Simulation summary

r²SCAN run on BaAl4 (I4/mmm, No. 139) finished: hyperbolic bandwidth = 0.12 eV, chroma √(a*² + b*²) = 3, L* = 83, redness (a*) = 0.00, CIE 1976 colour parameter b* = -3, minimum plasma frequency over polarization directions = 2.26 eV
r²SCAN run on La3WO6(BO3) (P6_3, No. 173) finished: εs = 18.4
r²SCAN run on Pt5NiGeSi2 (I-4m2, No. 119), (100) surface, 3.9 Å film finished: DOS near EF (about ±0.2 eV) = 0.405 states/eV per atom
HSE06+D3(BJ) run on HfSbS4 (C2/m) (remark: doubtful: it includes the strain energy of another functional's geometry) finished: formation enthalpy = -1.02 eV atom⁻¹
r²SCAN run on Sr2PdZnN (P21/m) finished: principal component of the electric field gradient at the zinc site = -13.7 ×10²¹ V/m², (Vxx − Vyy)/Vzz at the Zn site = 0.74, magnitude of e²qQ/h at the Zn site = 40.5 MHz, highest zero-field quadrupole resonance frequency of the Zn nuclei = 11.2 MHz, principal component of the electric field gradient at the nitrogen site = 2.21 ×10²¹ V/m², (Vxx − Vyy)/Vzz at the N site = 0.48
r2SCAN with spin–orbit coupling run on Te2SO7 (Pmn2_1, No. 31) finished: energy separation of the spin-split valence bands = 0.00 meV, conduction band spin-splitting energy = 1 meV
r2SCAN+rVV10 with HSE06 band edges run on vertical CdBr2/PbBi2Te4 heterostructure of monolayers finished: ΔEc (top layer relative to the bottom layer) = 1.44 eV
MACE-MPA-0 (machine-learned potential) run on Zr4RhCu (Cmmm) finished: average volume per atom = 19.4 A^3/atom
r2SCAN+rVV10 run on C8H7Co2O6P (Cc) finished: ΔE_hull = 150 meV atom⁻¹, cohesive energy of the solid = 5.22 eV atom⁻¹, calculated density = 2.51 g cm⁻³
r²SCAN run on CoRhAl2 (Fm-3m) finished: B0 = 187 GPa
r²SCAN run on InAl3As2P2 (P3m1) finished: calculated density = 3.690 g cm⁻³, mean nearest-neighbor separation = 2.420 Å, unit-cell edge length a = 4.007 Å, unit-cell parameter c = 13.19 Å, mean bond length between the P site and its 4 nearest neighbours = 2.442 Å
r²SCAN run on CaMg2MnS4 (I4/mmm, No. 139) finished: specific heat capacity at constant volume cV (T = 298 K) = 0.674 J/g·K
r²SCAN run on GdBi2O4Cl (P4/mmm, No. 123) finished: modulus of the Gd atomic spin moment with SO coupling = 6.86 μB
r²SCAN run on Ti5TaC5O (C2/m, No. 12) finished: calculated density = 6.70 g cm⁻³, cohesive energy of the solid = 7.33 eV atom⁻¹, density of states at the Fermi level = 0.293 per eV per atom
r2SCAN+U run on AcCrPuO6 (P-31c, No. 163) finished: principal component of the electric field gradient at the chromium site = -0.85 ×10²¹ V/m², (Vxx − Vyy)/Vzz at the Cr site = 0.00, magnitude of e²qQ/h at the Cr site = 3.07 MHz, highest zero-field quadrupole resonance frequency of the Cr nuclei = 1.54 MHz, principal component of the electric field gradient at the actinium site = -27.9 ×10²¹ V/m², (Vxx − Vyy)/Vzz at the Ac site = 0.00
HSE run on Ag7MgF12 (R-3, No. 148) finished: largest unsigned sphere-projected magnetic moment among silver sites = 0.31 μB, largest unsigned sphere-projected magnetic moment among fluorine sites = 0.14 μB